We ran r²SCAN+rVV10 on C$_{12}$H$_{11}$N$_{3}$ (P2$_{1}$) and found that its electron density-of-states effective mass is 10 mₑ, its electron effective density of states (Nc) at room temperature is 8.1e+20 per cm³, its energy difference between the first and second conduction bands is 0.00 eV, its effective mass (holes) is 13 mₑ, its hole DOS mass m$_{dh}$ is 19 mₑ and its hole effective density of states (Nv) at room temperature is 2e+21 per cm³. When Ce$_{2}$HfO$_{6}$ (P$\bar{3}$m1) (uniaxially strained by -3% along [0001]) is calculated with DFT (LDA), the hole conductivity effective mass (directional harmonic mean) is 1.589 mₑ, the E(ε) − E(0) is 7.280 meV/atom and the axial stress under uniaxial loading (tensile positive) is -6.300 GPa. We ran DFT (r2SCAN) on Sc$_{6}$RhAg$_{5}$ (Cmmm) and found that its N_3d(E$_{F}$) of Sc in states/(eV·Sc atom) is 0.85, its N_4d(E$_{F}$) of Rh in states/(eV·Rh atom) is 0.25 and its N_4d(E$_{F}$) of Ag in states/(eV·Ag atom) is 0.072. We ran DFT (r2SCAN) on YbP$_{5}$ (P2$_{1}$) and found that its G-modulus is 39.3 GPa, its Young's modulus is 95.5 GPa, its Poisson ratio (ν) is 0.21, its mass density is 4.54 g/cm³, its incompressibility K is 54.7 GPa and its elastic anisotropy (universal index) is 0.29. When Lu$_{2}$Mn$_{3}$NiSi$_{4}$ (C222) is calculated with MACE-MPA-0 (machine-learned potential), the bulk modulus is 118 GPa. We ran r²SCAN+U+rVV10 on Li$_{4}$VI$_{6}$F (Cm) and found that its abs(m$_{spin}$) on V (SOC) is 2.01 μB. We ran r²SCAN with HSE06 band edges on Li on Ca's site in CaCrO4 (I41/amd) (remark: further charges may be stable) and found that its E$_{ZPL}$ (electron capture, initial charge 0) is 2.46 eV, its Franck–Condon shift for electron capture at charge 0 is 0.56 eV, its mean phonon energy ħω for electron capture at q = 0 is 59 meV, its lower limit on the Huang–Rhys factor for electron capture by a center of charge 0 is 9.6, its classical barrier for nonradiative electron capture in the 0 charge state is 1.59 eV and its emission peak energy for radiative electron capture in charge state 0 is 1.90 eV. We ran r²SCAN+DMFT at 600 K with a fixed double counting, paramagnetic on Fe$_{2}$Ga$_{3}$ (P$\bar{3}$m1) (double counting: fixed, kelvin: 600) and found that its PM-state E$_{gap}$ (DMFT) is 0.0 eV and its maximum persistent local magnetic moment along one axis in the paramagnetic state (DMFT) is 1.30 μB. When α-W(100) on top of cubic RbH(100) is calculated with r²SCAN+rVV10, the shortest interatomic distance across the interface is 1.80 Å and the interface dipole is 3.98 eV. When Rb$_{5}$Te$_{2}$Br$_{2}$ (Cmce) is calculated with r²SCAN+rVV10, the formation energy relative to the convex hull is 50 meV/atom, the atomization energy per atom is 2.82 eV/atom, the mass density is 3.76 g/cm³ and the formation energy per atom including spin-orbit coupling is -1.467 eV/atom. When Ge at infinite dilution in graphite (carbon) (P6$_{3}$/mmc) is calculated with r²SCAN+rVV10 (remark: it replaces C), the enthalpy of solution from the pure element is 5.79 eV, the solution energy at the solubility limit is 5.79 eV, the misfit volume ΔV is 9.7 Å³ per solute atom and the maximum binding energy between the solute and a neighbouring vacancy is 7.84 eV. We ran r²SCAN+rVV10 shifted to the HSE06 gap on C10H8ClNO (P-1) and found that its static refractive index n(0) is 1.90, its optical permittivity ε$_{opt}$ is 3.61, its real part of the complex refractive index at 589 nm is 1.98, its birefringence Δn at long wavelengths is 0.608, its optical anisotropy Δn (589 nm) is 0.717 and its Abbe value is 15. When Ba at infinite dilution in orthorhombic nickel monosilicide (Pnma) is calculated with DFT (r2SCAN) (remark: it replaces Si; with a chemical potential of -0.31 eV for the replaced atom), the enthalpy of solution from the pure element is 4.43 eV. When ZnRhF6 (R-3) is calculated with hybrid DFT (HSE06), the computed minimum vertical gap between the valence and conduction bands is 2.24 eV. When La$_{5}$Ru$_{2}$Ir (I4/mcm) is calculated with DFT (r2SCAN), the imaginary part of the interband dielectric function at 0.5 eV is 79, the imaginary part of the interband dielectric function at 0.75 eV is 59, the imaginary part of the interband dielectric function at 1 eV is 46, the imaginary part of the interband dielectric function at 1.25 eV is 39, the imaginary part of the interband dielectric function at 1.5 eV is 36 and the imaginary part of the interband dielectric function at 2 eV is 26. We ran r²SCAN+rVV10 on GdCBr (C2/m) and found that its bulk modulus is 33 GPa. We ran r²SCAN+rVV10 on Ba$_{4}$WN$_{4}$Cl$_{2}$ (P2$_{1}$/m) and found that its Bader partial charge averaged over Ba sites is 1.47 e, its Bader partial charge averaged over W sites is 2.25 e, its Bader partial charge averaged over N sites is -1.62 e and its Bader partial charge averaged over Cl sites is -0.84 e. When TlZnInF$_{6}$ (Imma) is calculated with DFT (r2SCAN), the Bader partial charge averaged over Tl sites is 0.90 e, the Bader partial charge averaged over Zn sites is 1.54 e, the Bader partial charge averaged over In sites is 2.20 e and the Bader partial charge averaged over F sites is -0.77 e. We ran r²SCAN+U on Cr2ZrSbO8 (Cmmm) and found that its saturation magnetisation μ_0M_s is 0.44 T and its Fermi-level spin polarization is 100 %. When Ca$_{2}$P$_{2}$S$_{6}$ (P2$_{1}$/c) is calculated with r²SCAN with spin–orbit coupling, the spin splitting ΔE$_{VB}$ is 0.00 meV, the valence-band spin-splitting coefficient α is 0.00 eV Å, the spin splitting of the conduction band is 0.00 meV and the k-linear conduction-band spin-splitting coefficient is 0.00 eV Å. When CdHgZn$_{2}$S$_{4}$ (R3m) (-4.5% [11$\bar{2}$0] uniaxial strain, lateral dimensions fixed) is calculated with DFT (r2SCAN), the lowest optical phonon frequency at Γ (imaginary shown as negative) is 19.46 1/cm. When LaIrGe (P6$_{3}$/mmc) is calculated with DFT (r2SCAN), the width of the hyperbolic frequency range is 0.00 eV and the average interband ε₂ between 800 and 2500 nm is 34. We ran r²SCAN+U on Np(SeO$_{3}$)$_{2}$ (neptunium(IV) selenite) (P2$_{1}$/c) and found that its Bader partial charge averaged over Np sites is 2.70 e, its Bader partial charge averaged over Se sites is 2.13 e and its Bader partial charge averaged over O sites is -1.16 e. We ran r²SCAN+U on BaMo$_{2}$(PO$_{4}$)$_{3}$ (R$\bar{3}$c) and found that its magnetic moment per atom is 0.28 μ_B/atom. We ran PET-OMat-S (machine-learned potential) on KYNiCl6 (P312) and found that its formation energy from the elements is -1.86 eV/atom. We ran DFT (r2SCAN) on Hf2Ga3 (Fdd2) and found that its formation energy from the elements is -0.56 eV/atom. When Mg$_{3}$Te$_{2}$Se (Cc) is calculated with r²SCAN+rVV10, the F$_{vib}$(50 K) is 31 meV/atom, the F$_{vib}$(100 K) is 25 meV/atom, the F$_{vib}$(200 K) is 4 meV/atom, the F$_{vib}$(298 K) is -28 meV/atom, the F$_{vib}$(600 K) is -170 meV/atom and the F$_{vib}$(1000 K) is -416 meV/atom. We ran DFT (r2SCAN) on Rh$_{2}$InP (Pmmn) and found that its formation energy from the elements is -0.73 eV/atom. When Tl$_{2}$CrPuS$_{4}$ (P2/m) is calculated with DFT (r2SCAN), the computed E$_{CBM}$ − E$_{VBM}$ in the gapped spin channel is 1.08 eV. We ran DFT (r2SCAN) on Zn$_{3}$Ga$_{2}$Al$_{2}$ (P$\bar{1}$) and found that its free-carrier plasma energy without interband screening is 7.96 eV, its lowest unscreened intraband plasma energy over electric-field directions is 6.50 eV, its lowest bulk plasmon energy is 13.72 eV, its −Re(ε)/Im(ε) at a wavelength of 633 nm is 0.96, its total solar absorptance of an opaque surface is 19 % and its T$_{vis}$ of a 10 nm film is 11 %. We ran DFT (PBEsol) on NiBiIn$_{4}$ (P4/mmm) and found that its formation energy from the elements is -0.03 eV/atom. When C$_{10}$H$_{8}$Cl$_{3}$N$_{3}$OS (P$\bar{1}$) is calculated with r²SCAN+rVV10, the principal EFG component V$_{zz}$ at the O site is -18.9 ×10²¹ V/m², the oxygen electric field gradient (EFG) asymmetry parameter is 0.86, the O quadrupolar coupling constant C$_{Q}$ (absolute value) is 11.7 MHz, the O NQR frequency ν$_{NQR}$ (highest line) is 3.17 MHz, the principal EFG component V$_{zz}$ at the S site is 20.6 ×10²¹ V/m² and the sulfur electric field gradient (EFG) asymmetry parameter is 0.26.